First-principles data

Na2TlAsBr6 (R3, no. 146) by r²SCAN+rVV10 → electrons per atom (filled shells, Tl 6s) 1.9, band centre from the valence band top (filled shells, Tl 6s) -3.84 eV, electrons per atom (filled shells, Tl 6p) 0.8, electrons per atom (filled shells, As 4s) 2.0, band centre from the valence band top (filled shells, As 4s) -9.91 eV, electrons per atom (filled shells, As 4p) 2.4
Pd12Sn3As (P4/mmm) by DFT-r2SCAN → electrons per atom (filled shells, Pd 4d) 9.3, band centre from the Fermi level (filled shells, Pd 4d) -3.01 eV, electrons per atom (filled shells, Sn 5s) 1.4, band centre from the Fermi level (filled shells, Sn 5s) -7.86 eV, electrons per atom (filled shells, Sn 5p) 2.4, band centre from the Fermi level (filled shells, Sn 5p) -4.53 eV
HfCoB4 (Pbam) by DFT-r2SCAN → electrons per atom (filled shells, Hf 5d) 2.9, band centre from the Fermi level (filled shells, Hf 5d) -4.78 eV, electrons per atom (filled shells, Co 3d) 7.8, band centre from the Fermi level (filled shells, Co 3d) -2.71 eV, electrons per atom (filled shells, B 2p) 2.6, band centre from the Fermi level (filled shells, B 2p) -5.82 eV
RhPt6Sn (P4/mmm, no. 123) by DFT-r2SCAN → electrons per atom (filled shells, Sn 5p) 2.6, band centre from the Fermi level (filled shells, Sn 5p) -5.30 eV